Computed values

When amorphous ITZO (In:Zn:Sn = 87:7:6) is calculated with r2SCAN+rVV10 (remark: a learned potential made the glass), the density ρ is 6.716 g/cc, the Young modulus is 105.844 GPa, the average cation coordination is 5.599, the average nearest-neighbor bond length is 2.145 Å and the formation energy is -1.759 eV atom⁻¹.
We ran DFT (r2SCAN) on the neutral point defect V(Pt) in NiPt8 in I4/mmm (site 8h at 0.34 0.34 0, Pt-rich) and found that its defect formation energy without geometry optimisation is 1.11 eV.
When Y4Ir3Au in P4/mmm (at 6 GPa) is calculated with vdW-DF, the calculated energy gap is 0.00 eV.
When N on O's site next to interstitial H in rutile GeO2 in P42/mnm is calculated with hybrid DFT (HSE06), the (0/+1) thermodynamic transition level above the valence band edge is 0.39 eV and the (0/+1) thermodynamic transition level below the conduction band edge is 3.35 eV.
When cubic AlP (100) with an orthorhombic Ag2O3 (010) overlayer is calculated with r2SCAN+rVV10, the W_sep is 7.49 J/m2, the shortest interfacial contact distance is 1.55 Å and the interface dipole is -0.466 eV.
When copper(II) tantalate (CuTa2O6) in Imm2 is calculated with DFT (r2SCAN), the distance to the convex hull is 69 meV atom⁻¹, the cohesive energy of the solid is 6.60 eV atom⁻¹, the density ρ is 7.97 g/cc and the E_form (SOC) is -2.502 eV atom⁻¹.
We ran mBEEF on La4Rh4AgAu in C2/m and found that its calculated energy gap is 0.00 eV.
We ran DFT (r2SCAN) on KTl2PdF6 in P21/c and found that its number of 4d electrons per palladium atom in filled states is 7.9, its centre of gravity of the occupied Pd 4d states with respect to the top of the valence band is -3.02 eV, its number of 2p electrons per fluorine atom in filled states is 5.6 and its centre of gravity of the occupied F 2p states with respect to the top of the valence band is -3.62 eV.